Simulation summary

## orthorhombic Cd2OS (Cmc21)
HSE06 + SOC results
Seebeck coefficient along a at zero doping and T = 900 K: 23 uV/K
Sb (undoped, 600 K): -810 uV/K
Sb (undoped, 900 K): -557 uV/K
intrinsic c-axis thermopower at 600 K: -892 uV/K
intrinsic c-axis thermopower at 900 K: -610 uV/K

## orthorhombic CaAu2SnSe4 (I222)
HSE06 + SOC results
intrinsic Seebeck coefficient at 900 K: -82 uV/K

## rock-salt ScSb (Fm-3m)
r2SCAN + SOC results
remark: The undoped crystal's own electrons and holes change the coefficient by 10 μV/K or more up to 10²¹ per cm³ at 300 K, up to 10²¹ at 600 K and up to 10²¹ at 900 K, and the second set's often at heavier doping and lower temperature too. Those values, of which some even have their sign reversed, hang on the overlap, and on giving electrons and holes the same relaxation time. r2SCAN can close a real gap. HSE06 gives these bands no gap
intrinsic Seebeck coefficient at 300 K: -5 uV/K
intrinsic Seebeck coefficient at 600 K: -10 uV/K
intrinsic Seebeck coefficient at 900 K: -14 uV/K

## SrZnBi2 (I4/mmm)
HSE06 + SOC results
intrinsic Seebeck coefficient at 300 K: -6 uV/K
intrinsic Seebeck coefficient at 600 K: -33 uV/K
intrinsic Seebeck coefficient at 900 K: -43 uV/K

## ZrAl3-type Pd3Tl (I4/mmm)
r2SCAN + SOC results
remark: The undoped crystal's own electrons and holes change the coefficient by 10 μV/K or more up to 10²¹ per cm³ at 300 K, up to 10²¹ at 600 K and up to 10²¹ at 900 K, and the second set's often at heavier doping and lower temperature too. Those values, of which some even have their sign reversed, hang on the overlap, and on giving electrons and holes the same relaxation time
intrinsic Seebeck coefficient at 300 K: 6 uV/K
intrinsic Seebeck coefficient at 600 K: 3 uV/K
intrinsic Seebeck coefficient at 900 K: -12 uV/K

## monoclinic YCu2ScTe4 (P2/m)
r2SCAN + SOC results
remark: The undoped crystal's own electrons and holes change the coefficient by 10 μV/K or more up to 10¹⁸ per cm³ at 300 K, up to 10¹⁹ at 600 K and up to 10²⁰ at 900 K, and the second set's often at heavier doping and lower temperature too. Those values hang on the gap, and on giving electrons and holes the same relaxation time. r2SCAN usually makes a gap too narrow. HSE06 gives these bands a gap of 0.49 eV
thermopower S at 300 K (undoped, direction of third-highest electrical conductivity): 89 uV/K
thermopower S at 600 K (undoped, direction of third-highest electrical conductivity): 101 uV/K
thermopower S at 900 K (undoped, direction of third-highest electrical conductivity): 77 uV/K